DFT results

According to r2SCAN, the bismuth molybdenum sulfide BiMo2S2 (space group P21/m, No. 11) has an enthalpy of formation of -0.5 eV atom⁻¹. At the r2SCAN level, the zirconium tantalum ruthenium silicide ZrTaRu2Si2 (space group Pm, No. 6) shows a ⟨V_Bader⟩(Zr) of 12.7 Å3, a ⟨V_Bader⟩(Ta) of 14.1 Å3, a ⟨V_Bader⟩(Ru) of 17.6 Å3 and a ⟨V_Bader⟩(Si) of 14.5 Å3. According to r2SCAN, Ga1 N2 P1 Zr4 (space group P-6m2, No. 187) has a spectral reflectance R(λ) at 450 nm of 54 %, a spectral reflectance R(λ) at 550 nm of 52 %, a spectral reflectance R(λ) at 633 nm of 53 % and a spectral reflectance R(λ) at 650 nm of 53 %. At the r2SCAN shifted to the HSE06 gap level, the lithium thallium neptunium fluoride LiTlNpF6 (space group P-31c, No. 163) shows a threshold energy for direct absorption of 1 per micrometer of 6.20 eV, a calculated onset energy in excess of the band gap E_g of 2.03 eV, a threshold energy for direct absorption of 10 per micrometer of 8.06 eV, an α_direct at λ = 589 nm of 0.00 per μm and an ideal PCE at 0.5 μm absorber thickness (direct transitions only) of 0.0 %.